Computed values

NaBa2Au3 in Cmmm
functional: r2SCAN meta-GGA
unit cell volume: 349.7 Å³
number of formula units Z: 2